Calculated properties

Q: What does r2SCAN+U give for NiCr2TiO6 in R3?
A: The isochoric heat capacity (50 K) is 10 J/(mol K), the isochoric heat capacity (100 K) is 52 J/(mol K), the isochoric heat capacity (200 K) is 135 J/(mol K), the isochoric heat capacity (298 K) is 182 J/(mol K), the isochoric heat capacity (600 K) is 229 J/(mol K) and the isochoric heat capacity (1000 K) is 242 J/(mol K).

Q: What does r²SCAN give for Mg<sub>6</sub>RhPd<sub>5</sub> in Cmmm?
A: The energy above hull is 0.0 meV/atom, the cohesive energy is 3.72 eV/atom, the states at Fermi level is 0.31 per eV per atom, the unenhanced Sommerfeld coefficient is 8.8 mJ/(mol K²) and the density is 7.00 g/cm³.

Task: estimate the PBEsol+DMFT result for Co<sub>2</sub>Pd<sub>2</sub>Ni<sub>5</sub> in C2/m.
Answer: electronic heat capacity coefficient γ 277.56 mJ/(mol K²)

Task: estimate the r2SCAN+rVV10, harmonic, at constant volume result for Ag3AsSe4 in Pmn21.
Answer: harmonic heat capacity at 298 K by r2SCAN 192.0 J/(mol K)

Task: estimate the r²SCAN result for SnAs in P63/mmc.
Answer: lowest optical phonon at the zone centre (negative if imaginary) 19.72 cm⁻¹, mean linear thermal expansion coefficient at 300 K 17.05 10⁻⁶/K, thermal expansion coefficient across the c axis at 300 K 16.80 10⁻⁶/K, thermal expansion coefficient along the c axis at 300 K 17.55 10⁻⁶/K, mean Grüneisen parameter at 300 K 2.071 and heat capacity at constant pressure at 300 K 50.54 J/(mol K)

Q: What does PBEsol+DMFT give for SrPdP in I4<sub>1</sub>md?
A: The electronic heat capacity coefficient γ is 2.931 mJ/(mol K²).

Task: estimate the PBEsol+DMFT result for Ta2CrTiMn2 in C2/m (on the lattice of Ta2CrMn2Co).
Answer: electronic heat capacity coefficient γ 20.418 mJ/(mol K²)

Q: What does PBEsol give for Ca<sub>2</sub>PdAu in Fm-3m?
A: The lowest optical phonon at the zone centre (negative if imaginary) is 56.58 cm⁻¹, the mean linear thermal expansion coefficient at 300 K is 19.56 10⁻⁶/K, the mean Grüneisen parameter at 300 K is 1.891, the heat capacity at constant pressure at 300 K is 101.08 J/(mol K) and the entropy at 298.15 K is 180.08 J/(mol K).

Q: What does r²SCAN give for ScCoAl<sub>2</sub> in Pnma?
A: The energy above hull is 15 meV/atom, the cohesive energy is 4.51 eV/atom, the states at Fermi level is 0.32 per eV per atom, the unenhanced Sommerfeld coefficient is 3.00 mJ/(mol K²) and the density is 4.20 g/cm³.

Task: estimate the r²SCAN result for Sc<sub>2</sub>PtAg in P4/mmm.
Answer: energy above hull 28 meV/atom, cohesive energy 4.96 eV/atom, states at Fermi level 0.65 per eV per atom, unenhanced Sommerfeld coefficient 6.16 mJ/(mol K²), density 8.68 g/cm³ and formation energy with spin-orbit coupling -0.796 eV/atom

Q: What does r²SCAN give for MoFeP in P-62m?
A: The energy above hull is 39 meV/atom, the states at Fermi level is 0.73 per eV per atom, the unenhanced Sommerfeld coefficient is 5.19 mJ/(mol K²) and the density is 8.29 g/cm³.

Task: estimate the PBEsol+DMFT result for VSn<sub>2</sub>S<sub>6</sub> in R-3 (in the unit cell of ZrSn<sub>2</sub>S<sub>6</sub>).
Answer: electronic heat capacity coefficient γ 13.590 mJ/(mol K²)

Q: What does self-consistent phonons (a learned potential corrected by r2SCAN, on DFT's structure as the potential relaxed it when warm) give for Cs<sub>2</sub>PbSi in I-42d (temperature: 300)?
A: The vibrational entropy at 300 K by SCPH in a potential corrected to r2SCAN is 215.6 J/(mol K), the temperature from which it is stable by SCPH in a potential corrected to r2SCAN is 0.0 K and the anharmonicity σ, without zero-point motion, at 300 K by SCPH in a potential corrected to r2SCAN is 0.28.

Task: estimate the r²SCAN result for Li<sub>6</sub>CdF<sub>12</sub> in R-3.
Answer: energy above hull 141 meV/atom, cohesive energy 3.38 eV/atom, states at Fermi level 0.38 per eV per atom, unenhanced Sommerfeld coefficient 16.9 mJ/(mol K²) and density 3.15 g/cm³

Q: What does r²SCAN give for SmRh<sub>2</sub>Sn<sub>4</sub> in Pnma (remark: 4f levels left out)?
A: The energy above hull is 0.0 meV/atom, the states at Fermi level is 0.28 per eV per atom, the unenhanced Sommerfeld coefficient is 4.69 mJ/(mol K²), the density is 9.32 g/cm³ and the formation energy with spin-orbit coupling is -0.648 eV/atom.

Task: estimate the r²SCAN result for LaY<sub>2</sub>Co<sub>6</sub> in P6/mmm.
Answer: energy above hull 65 meV/atom, cohesive energy 4.56 eV/atom, states at Fermi level 0.26 per eV per atom, unenhanced Sommerfeld coefficient 5.40 mJ/(mol K²) and density 6.76 g/cm³

Q: What does r²SCAN give for Zr2NbPt in P4/mmm?
A: The energy above hull is 64 meV/atom, the cohesive energy is 6.43 eV/atom, the states at Fermi level is 0.75 per eV per atom, the unenhanced Sommerfeld coefficient is 7.08 mJ/(mol K²), the density is 10.14 g/cm³ and the formation energy with spin-orbit coupling is -0.547 eV/atom.

Q: What does r²SCAN give for V<sub>3</sub>Rh<sub>7</sub> in C2/m?
A: The energy above hull is 24 meV/atom, the cohesive energy is 5.61 eV/atom, the states at Fermi level is 0.74 per eV per atom, the unenhanced Sommerfeld coefficient is 17.5 mJ/(mol K²) and the density is 10.76 g/cm³.

Q: What does PBEsol+DMFT give for Hf4MnFe3 in P4/mmm?
A: The electronic heat capacity coefficient γ is 18.640 mJ/(mol K²).

Q: What does r²SCAN give for Pd<sub>4</sub>Au<sub>3</sub> in Immm?
A: The energy above hull is 12 meV/atom, the cohesive energy is 3.89 eV/atom, the states at Fermi level is 0.93 per eV per atom, the unenhanced Sommerfeld coefficient is 15.33 mJ/(mol K²), the density is 15.08 g/cm³ and the formation energy with spin-orbit coupling is -0.095 eV/atom.

Q: What does PBEsol+DMFT give for NbCrP in P-62m?
A: The electronic heat capacity coefficient γ is 12.168 mJ/(mol K²).

Task: estimate the r²SCAN result for VCoRuPt in Pmmm.
Answer: energy above hull 33 meV/atom, cohesive energy 5.65 eV/atom, states at Fermi level 0.62 per eV per atom, unenhanced Sommerfeld coefficient 5.84 mJ/(mol K²), density 12.65 g/cm³ and formation energy with spin-orbit coupling -0.305 eV/atom

Task: estimate the r2SCAN, harmonic, at constant volume result for YHf<sub>3</sub>N<sub>4</sub> in Cmmm.
Answer: harmonic heat capacity at 298 K by r2SCAN 160.0 J/(mol K)

Q: What does r²SCAN give for YMg3Ni2 in C2/m?
A: The energy above hull is 76 meV/atom, the cohesive energy is 3.23 eV/atom, the states at Fermi level is 0.53 per eV per atom, the unenhanced Sommerfeld coefficient is 7.56 mJ/(mol K²) and the density is 3.86 g/cm³.

Q: What does r²SCAN give for Sc<sub>5</sub>Pt<sub>4</sub>In in P4/mmm?
A: The energy above hull is 29 meV/atom, the cohesive energy is 5.68 eV/atom, the states at Fermi level is 0.55 per eV per atom, the unenhanced Sommerfeld coefficient is 13.0 mJ/(mol K²), the density is 9.93 g/cm³ and the formation energy with spin-orbit coupling is -1.133 eV/atom.

Q: What does r2SCAN, harmonic, at constant volume give for ZrNb5C6 in C2/m?
A: The harmonic heat capacity at 298 K by r2SCAN is 223 J/(mol K).

Q: What does r²SCAN give for CaIrGa<sub>5</sub> in P4/mmm?
A: The energy above hull is 60 meV/atom, the cohesive energy is 3.81 eV/atom, the states at Fermi level is 0.28 per eV per atom, the unenhanced Sommerfeld coefficient is 4.69 mJ/(mol K²), the density is 7.55 g/cm³ and the formation energy with spin-orbit coupling is -0.459 eV/atom.

Q: What does r2SCAN+rVV10 give for Th<sub>4</sub>Si<sub>2</sub>AsSe in I4/mmm?
A: The energy above hull is 7 meV/atom, the cohesive energy is 6.36 eV/atom, the states at Fermi level is 0.57 per eV per atom, the unenhanced Sommerfeld coefficient is 10.80 mJ/(mol K²), the density is 8.75 g/cm³ and the formation energy with spin-orbit coupling is -1.259 eV/atom.

Task: estimate the r²SCAN result for Y<sub>2</sub>WMoC<sub>3</sub> in Cm.
Answer: energy above hull 27 meV/atom, cohesive energy 6.79 eV/atom, states at Fermi level 0.38 per eV per atom, unenhanced Sommerfeld coefficient 6.23 mJ/(mol K²), density 7.87 g/cm³ and formation energy with spin-orbit coupling -0.403 eV/atom

Q: What does PET-MAD, harmonic, at constant volume, on a structure that the potential relaxed and DFT didn't give for Ba2Mg3O5 in Pmmn?
A: The harmonic heat capacity at 298 K by a learned potential is 202 J/(mol K).

Q: What does PBEsol+DMFT give for TaPd<sub>2</sub>Au in Fmmm?
A: The electronic heat capacity coefficient γ is 6.560 mJ/(mol K²).

Task: estimate the r²SCAN result for Ti<sub>8</sub>Au<sub>2</sub>C<sub>3</sub>N<sub>3</sub> in P-3m1.
Answer: energy above hull 46 meV/atom, cohesive energy 6.33 eV/atom, states at Fermi level 0.22 per eV per atom, unenhanced Sommerfeld coefficient 8.2 mJ/(mol K²), density 7.59 g/cm³ and formation energy with spin-orbit coupling -1.243 eV/atom